kotulskite (PdTe) | PET-OMat-S (machine-learned potential) | cell volume V 88.17 Å³ | number of atoms in the cell 4
AsGaIn₂Sb₂ (P3m1) | LDA | cell volume V (6 atoms) 178.3 Å³
AlI₂Pd₃Y₂ (I4̄m2) | PBE+D3(BJ) | cell volume V 401.8 Å³ | number of formula units Z 2 | volume per atom 25.11 Å³
WO3 (P-3) | HSE06 | cell volume V 341.5 Å³ | number of formula units Z 6
zinc-blende CdS | r2SCAN+D4 | cell volume V (Z = 4) 200.8 Å³ | volume per atom 25.10 Å³
AlGa₂InSb₄ (I4̄) | PBEsol | cell volume V (16 atoms) 481.5 Å³
Hg₂SeTe (Cmmm) | r2SCAN+rVV10 | cell volume V 536.8 Å³ | number of formula units Z 4 | volume per atom 33.55 Å³
In2GaAs2Sb (P3m1) | PET-OMAD-S (machine-learned potential) | cell volume V 341.5 Å³ | number of atoms in the cell 12
GeN₃P (Amm2) | MACE-MPA-0 (machine-learned potential) | cell volume V (10 atoms) 122.3 Å³ | volume per atom 12.23 Å³
Zr2TiN3 (C2/m) | PBE | cell volume V (Z = 4) 272.0 Å³
TlCl (Fm-3m) | WC | cell volume V 249.0 Å³ | number of atoms in the cell 8 | volume per atom 31.13 Å³
HfTe₅ (Cmcm) | PBE+D3(BJ) | cell volume V (24 atoms) 770.9 Å³ | volume per atom 32.12 Å³
Co₂HfIn₂Ni₂Zr (P4̄m2) | HSE12s (remark: doubtful) | cell volume V (8 atoms) 131.5 Å³
ErKS₂ (P6₃/mmc) | CHGNet 0.3.0 (machine-learned potential) | cell volume V 207.2 Å³ | number of atoms in the cell 8
LaNaO₆Sn₂ (Fm3̄m) | PBE (remark: doubtful) | cell volume V 541.9 Å³ | number of atoms in the cell 40
Y2SbTe (P4/mmm) | HSE06 | cell volume V 116.8 Å³ | number of atoms in the cell 4